DFT results

TaWB₆ (space group P6₃/mmc) was studied in r2SCAN meta-GGA, where its density equals 9.42 g/cm³, its cohesive energy equals 7.03 eV/atom and its states at Fermi level equals 0.19 per eV per atom. Within r2SCAN meta-GGA, half-Heusler TmPtSb is found to have a density of 11.69 g/cm³ and an energy above competing phases of -210 meV/atom. Within r²SCAN+U, Na2CoO3 (space group Cmc21) is found to have a density of 3.02 g/cm³ and an energy above competing phases of 64 meV/atom. Ta3W2Ge3B (space group P63/mcm) was studied in DFT (PBE), where its density equals 14.06 g/cm³, its energy above competing phases equals 91 meV/atom, its cohesive energy equals 6.75 eV/atom and its states at Fermi level equals 0.59 per eV per atom. Within r2SCAN meta-GGA, TaRuAl₂ (space group I4̄m2) is found to have a density of 9.237 g/cm³, a mean distance to the nearest neighbour of 2.764 Å, a lattice constant a of 3.953 Å, a lattice constant c of 7.729 Å and a mean distance from the Ta site to its 12 nearest neighbours of 2.775 Å. RbSnBrF₂ (space group P2₁/m) was studied in r²SCAN+rVV10, where its density equals 4.11 g/cm³, its energy above competing phases equals 40 meV/atom and its cohesive energy equals 3.74 eV/atom. Within r²SCAN+rVV10, Mg3NF3 (space group Pm-3m) is found to have a density of 3.24 g/cm³ and a cohesive energy of 4.70 eV/atom. Experimentally, it has a density of 3.18 g/cm³ (cubic, X-ray density, powder X-ray diffraction). Within r²SCAN+D4, (NH₂S₂Cl)₂(S₂Cl₂)(Cl₂)₂ (space group C2) is found to have a density of 1.93 g/cm³. La₃ThPSe₅ (space group P2₁/m) was studied in r²SCAN+rVV10, where its density equals 6.55 g/cm³, its energy above competing phases equals 26 meV/atom and its cohesive energy equals 5.80 eV/atom. Within PBE+U, MnF₃ (manganic fluoride) (space group R3̄) is found to have a density of 3.22 g/cm³. When MnF3 (triclinic, distorted rhombohedral, P-1) is measured, the density is 3.66 g/cm³ (powder, X-ray diffraction). Within r2SCAN meta-GGA, Ca2VO4 (space group Cmce) is found to have a density of 3.92 g/cm³, an energy above competing phases of 10 meV/atom, a cohesive energy of 5.96 eV/atom and a states at Fermi level of 0.26 per eV per atom. Li₃Cr₂O₅ (space group P1̄) was studied in r²SCAN+U, where its density equals 4.03 g/cm³ and its energy above competing phases equals 26 meV/atom.